Computed values

* Sr2Pd4AlSn3 in P-4m2, tetragonal: r2SCAN meta-GGA wavelength of the dip in R(λ) 690 nm, reflectance at the dip minimum 66 %
* Zr2PdPtGa2 in P-6m2: r2SCAN meta-GGA formation energy -0.88 eV/atom
* Fe2(SeO3)3 in P6_3/m, hexagonal, (10-10) slab, top layer O, then Se and 2 O, from the bulk band edges: HSE06 hybrid DFT surface ionization potential 8.42 eV
* V3Ni4Pt4 in Immm: r2SCAN meta-GGA net magnetic moment μ 0.14 μB per atom
* ZrSnSe4 in Imm2, orthorhombic, at a temperature of 600 K: r2SCAN+rVV10 median group velocity v_g of the heat carriers in the direction of maximum thermal conductivity 1.9 km s⁻¹, median τ of heat-carrying phonons along the κ_max direction 5.9 ps
* Cu3Au8Al2 in Cmmm: r2SCAN meta-GGA NN Au–Al separation 2.56 Å, NN Cu–Au separation 2.64 Å
* Li2VO2(PO4) in Pna21: HSE06 hybrid DFT computed band gap 4.88 eV
* CsAu(110) on a Ca2Ta2O7(110) substrate: r2SCAN+rVV10 work of separation 0.71 J/m², d_min (film–substrate) 2.62 Å, interface dipole potential step ΔV -1.26 eV
* SrScP in P4/nmm, tetragonal: r2SCAN+rVV10 size of the Sc NMR quadrupolar coupling C_Q 3.09 MHz, Sc NQR frequency ν_NQR (highest line) 0.663 MHz, EFG V_zz (P) 2.08 ×10²¹ V/m², η_Q(P) 0.00
* Sc3RhAu2 in P4/mmm, tetragonal: r2SCAN meta-GGA Sc 3d partial density of states at the Fermi level per eV per Sc atom 0.61, Rh 4d partial density of states at the Fermi level per eV per Rh atom 0.52, Au 5d partial density of states at the Fermi level per eV per Au atom 0.086
* AgCu2Cl6 in P-1, triclinic: r2SCAN+rVV10 shifted to the HSE06 gap E_onset (direct absorption, α = 10/μm) 1.89 eV, ideal PCE at 0.5 μm absorber thickness (direct transitions only) 13.1 %
* Nb2O5 in C2/m, monoclinic, +1.6% [100] uniaxial strain, lateral dimensions fixed: DFT (PBEsol) ΔE vs. the undeformed cell 2.216 meV per atom, uniaxial stress (+ tensile, − compressive) 2.488 GPa